Computed values

DFT-r2SCAN gives tetragonal NiPt6Sn (space group P4/mmm, tetragonal) a conventional cell volume (8 atoms) of 123.3 Å³ and a volume per atom of 15.41 Å³.
DFT-r2SCAN predicts that Ti2IrCo2PtAl2 (space group P-4m2) has a cell volume of 109.7 Å³ and a number of formula units Z of 1.
rev-vdW-DF2 gives trigonal W3MoSe7Te (space group P3m1, trigonal) a cell volume V (12 atoms) of 254.4 Å³.
DFT-r2SCAN gives KHf2Zr4As3Te6 (space group C2/m) a unit-cell volume of 969.0 Å³ and a number of formula units Z of 2.
WC gives trigonal GeSi2 (space group P-3m1, trigonal) a conventional cell volume (Z = 2) of 125.8 Å³.
r²SCAN+rVV10 gives orthorhombic K2HI (space group Pnma, orthorhombic) a volume of the unit cell of 513.6 Å³ and a number of atoms in the cell of 16.
r²SCAN+rVV10 gives triclinic K2CoCr4O14·2H2O (space group P-1, triclinic) a cell volume (27 atoms) of 347.2 Å³ and a volume per atom of 12.86 Å³.
DFT-PBEsol predicts that FeSi-type PtAl has a unit cell volume (Z = 4) of 115.4 Å³.